DFT results

When α-tantalum hemicarbide is calculated with HSE12s, the unit cell volume (3 atoms) is 41.11 Å³.
We ran r2SCAN meta-GGA on ordered SrMo₀.₅W₀.₅O₄ (I4̄) and found that its unit cell volume (24 atoms) is 353.1 Å³.
We ran rMS-RPBEl on Mg₃Au₄Ga (P4/mmm) and found that its unit cell volume is 139.7 Å³ and its number of atoms in the cell is 8.
When BiSc₃Se₂ (C2/c) is calculated with r2SCAN meta-GGA, the unit cell volume is 541.7 Å³ and the number of formula units Z is 4.
We ran HISS+SOC on PbLaS₂F (P4/nmm) and found that its unit cell volume is 240.8 Å³ and its number of atoms in the cell is 10.
When InB₃N₄ (Cm) is calculated with r2SCAN meta-GGA, the unit cell volume is 164.1 Å³, the number of atoms in the cell is 16 and the volume per atom is 10.26 Å³.
When CdZn₃O₄ (C2/m) is calculated with DFT-LDA, the unit cell volume is 162.1 Å³, the number of formula units Z is 2 and the volume per atom is 10.13 Å³.
We ran DFT-LDA on 3C-SiC (F-43m) and found that its unit cell volume is 81.72 Å³ and its number of atoms in the cell is 8.